DFT results

Formula & Space group & System & Method & Remark & Result \\
\hline
SrCaSi & P42/mmc & - & GGA-PBEsol & - & c$_{44}$ 12.72 GPa; Poisson's ratio (Voigt–Reuss–Hill average) 0.266; polycrystalline longitudinal sound velocity 4.741 km s⁻¹; polycrystalline shear wave velocity 2.675 km s⁻¹; θ$_D$ from elastic constants 276.8 K \\
BaAsSi & P-6m2 & - & PET-OMat-S (machine-learned potential) & - & c$_{44}$ 29.95 GPa; Poisson's ratio (Voigt–Reuss–Hill average) 0.345 \\
tetragonal ScCoFeGe$_2$ & I$\bar{4}$m2 & - & MACE-MPA-0 (machine-learned potential) & - & c$_{44}$ 57.09 GPa; Poisson's ratio (Voigt–Reuss–Hill average) 0.332; polycrystalline longitudinal sound velocity 5.284 km s⁻¹; polycrystalline shear wave velocity 2.649 km s⁻¹; θ$_D$ from elastic constants 359.7 K \\
ScInN2 & P4mm & - & PET-OMat-S (machine-learned potential) & - & c$_{44}$ 123.0 GPa; Poisson's ratio (Voigt–Reuss–Hill average) 0.244; polycrystalline longitudinal sound velocity 7.136 km s⁻¹; polycrystalline shear wave velocity 4.151 km s⁻¹; θ$_D$ from elastic constants 593.8 K \\
rhombohedral CaLa$_2$MnO$_6$ & R$\bar{3}$ & - & MACE-MPA-0 (machine-learned potential) & - & c$_{44}$ 32.55 GPa; Poisson's ratio (Voigt–Reuss–Hill average) 0.356; polycrystalline longitudinal sound velocity 5.550 km s⁻¹; polycrystalline shear wave velocity 2.623 km s⁻¹; θ$_D$ from elastic constants 369.6 K \\
Rb2ZnSnTe4 & I-42m & - & PET-OMAD-S+D3(BJ) (machine-learned potential) & - & c$_{44}$ 16.01 GPa; Poisson's ratio (Voigt–Reuss–Hill average) 0.236; polycrystalline longitudinal sound velocity 2.794 km s⁻¹; polycrystalline shear wave velocity 1.643 km s⁻¹; θ$_D$ from elastic constants 172.3 K \\
tetragonal MgCdS$_2$ & P4/mmm & on the lattice of MgCdSe2 & DFT-LDA & - & c$_{44}$ 39.10 GPa; Poisson's ratio (Voigt–Reuss–Hill average) 0.235; polycrystalline longitudinal sound velocity 4.607 km s⁻¹; polycrystalline shear wave velocity 2.710 km s⁻¹; θ$_D$ from elastic constants 325.4 K \\
hexagonal Ti$_3$Ir$_2$NiZn$_3$ & P$\bar{6}$2m & - & MACE-MPA-0 (machine-learned potential) & - & c$_{44}$ 47.66 GPa; Poisson's ratio (Voigt–Reuss–Hill average) 0.348; polycrystalline longitudinal sound velocity 4.227 km s⁻¹; polycrystalline shear wave velocity 2.042 km s⁻¹; θ$_D$ from elastic constants 279.5 K \\
tetragonal CsCa$_4$P$_2$As & P4/mmm & - & GGA-PBEsol & - & c$_{44}$ -1.84 GPa \\
trigonal RbGeSbBr$_6$ & P312 & - & SevenNet-l3i5 (machine-learned potential) & - & c$_{44}$ 4.24 GPa; Poisson's ratio (Voigt–Reuss–Hill average) 0.308; polycrystalline longitudinal sound velocity 2.134 km s⁻¹; polycrystalline shear wave velocity 1.124 km s⁻¹; θ$_D$ from elastic constants 109.3 K \\
trigonal YSn$_2$N$_3$ & P$\bar{3}$m1 & - & PET-OMat-S (machine-learned potential) & - & c$_{44}$ 34.27 GPa; Poisson's ratio (Voigt–Reuss–Hill average) 0.360; polycrystalline longitudinal sound velocity 5.204 km s⁻¹; polycrystalline shear wave velocity 2.431 km s⁻¹; θ$_D$ from elastic constants 332.3 K \\
tetragonal Hf$_4$CN$_2$ & I4/mmm & - & PET-OMat-S (machine-learned potential) & - & c$_{44}$ 115.0 GPa; Poisson's ratio (Voigt–Reuss–Hill average) 0.256; polycrystalline longitudinal sound velocity 5.314 km s⁻¹; polycrystalline shear wave velocity 3.042 km s⁻¹; θ$_D$ from elastic constants 421.4 K \\
Sc2PdCu2 & I4/mmm & - & SevenNet-l3i5 (machine-learned potential) & - & c$_{44}$ 28.68 GPa; Poisson's ratio (Voigt–Reuss–Hill average) 0.395; polycrystalline longitudinal sound velocity 4.772 km s⁻¹; polycrystalline shear wave velocity 1.989 km s⁻¹; θ$_D$ from elastic constants 263.5 K \\
hexagonal TiVInC & P6$_3$mc & - & PET-OMat-S (machine-learned potential) & - & c$_{44}$ 89.76 GPa; Poisson's ratio (Voigt–Reuss–Hill average) 0.219; polycrystalline longitudinal sound velocity 6.172 km s⁻¹; polycrystalline shear wave velocity 3.702 km s⁻¹; θ$_D$ from elastic constants 502.5 K \\
cubic ZnN & F$\bar{4}$3m & - & GGA-PBEsol & - & c$_{44}$ 47.33 GPa; Poisson's ratio (Voigt–Reuss–Hill average) 0.427 \\
rhombohedral Mg$_2$Cu$_3$S$_4$Te & R3m & - & MACE-MPA-0 (machine-learned potential) & - & c$_{44}$ 6.23 GPa; Poisson's ratio (Voigt–Reuss–Hill average) 0.393; polycrystalline longitudinal sound velocity 4.145 km s⁻¹; polycrystalline shear wave velocity 1.740 km s⁻¹; θ$_D$ from elastic constants 209.8 K \\
cubic Pd$_3$Ga & Pm$\bar{3}$m & - & GGA-PBEsol & - & c$_{44}$ 80.96 GPa; Poisson's ratio (Voigt–Reuss–Hill average) 0.373; polycrystalline longitudinal sound velocity 4.811 km s⁻¹; polycrystalline shear wave velocity 2.168 km s⁻¹; θ$_D$ from elastic constants 299.5 K \\
tetragonal Zr$_2$CuAs$_4$ & P$\bar{4}$m2 & - & MACE-MPA-0 (machine-learned potential) & - & c$_{44}$ 67.03 GPa; Poisson's ratio (Voigt–Reuss–Hill average) 0.289; polycrystalline longitudinal sound velocity 5.306 km s⁻¹; polycrystalline shear wave velocity 2.890 km s⁻¹; θ$_D$ from elastic constants 363.3 K \\
tetragonal ZnNi$_2$Ga & P4/mmm & - & SevenNet-l3i5 (machine-learned potential) & doubtful: it relaxed to a cell whose proportions differ from the given one's by over 8% & c$_{44}$ 57.54 GPa; Poisson's ratio (Voigt–Reuss–Hill average) 0.379 \\
Cd5SSe4 & I-4m2 & - & Stillinger-Weber (force field) & - & c$_{44}$ 37.64 GPa; Poisson's ratio (Voigt–Reuss–Hill average) 0.250; polycrystalline longitudinal sound velocity 4.212 km s⁻¹; polycrystalline shear wave velocity 2.432 km s⁻¹; θ$_D$ from elastic constants 267.7 K \\
B3GaP4 & P3m1 & - & GFN1-xTB (tight binding) & - & c$_{44}$ 52.28 GPa; Poisson's ratio (Voigt–Reuss–Hill average) 0.240; empirical-model Hv 11.52 GPa; polycrystalline longitudinal sound velocity 8.291 km s⁻¹; polycrystalline shear wave velocity 4.849 km s⁻¹; θ$_D$ from elastic constants 657.1 K \\
cubic ScZnCoGa & F$\bar{4}$3m & - & HSE & - & c$_{44}$ 59.90 GPa; Poisson's ratio (Voigt–Reuss–Hill average) 0.404; polycrystalline longitudinal sound velocity 4.761 km s⁻¹; polycrystalline shear wave velocity 1.907 km s⁻¹; θ$_D$ from elastic constants 264.4 K \\
cubic MgSiCo$_2$ & Fm$\bar{3}$m & - & r²SCAN & - & c$_{44}$ 123.3 GPa; Poisson's ratio (Voigt–Reuss–Hill average) 0.254; polycrystalline longitudinal sound velocity 7.290 km s⁻¹; polycrystalline shear wave velocity 4.184 km s⁻¹; θ$_D$ from elastic constants 618.9 K \\
cubic TlCuF$_3$ & Pm$\bar{3}$m & - & r²SCAN & - & c$_{44}$ 37.18 GPa; largest local spin magnetic moment μ$_{spin}$ 0.775 μB; Poisson's ratio (Voigt–Reuss–Hill average) 0.362; polycrystalline longitudinal sound velocity 4.007 km s⁻¹; polycrystalline shear wave velocity 1.864 km s⁻¹; θ$_D$ from elastic constants 261.4 K \\